Computed values

Ru₂CeB₂ (space group Fddd) by PBE -> unit-cell volume 587.6 Å³, number of atoms in the cell 40
Ga₄SrBaTe₈ (space group C222) by vdW-DF3-opt2 -> unit-cell volume (28 atoms) 942.2 Å³
GaAgMn (space group P6₃/mmc) by HSE06 (remark: doubtful) -> conventional cell volume (6 atoms) 102.6 Å³
Ag2AlBS4 (space group I-4) by PBEsol -> cell volume 290.1 Å³, number of atoms in the cell 16, volume per atom 18.13 Å³
GaAgMgSe₃ (space group Cm) by HSE06 -> unit-cell volume 307.0 Å³, number of atoms in the cell 12, volume per atom 25.58 Å³
Fe3Al (space group Fm-3m) by HSEsol -> cell volume V 197.1 Å³, number of atoms in the cell 16
IrRhBi₂Ba₄O₁₀ (space group P1̄) by r²SCAN -> unit cell volume (36 atoms) 591.8 Å³
Sn₂Au (space group Fm3̄m) by r²SCAN -> cell volume 303.8 Å³, number of formula units Z 4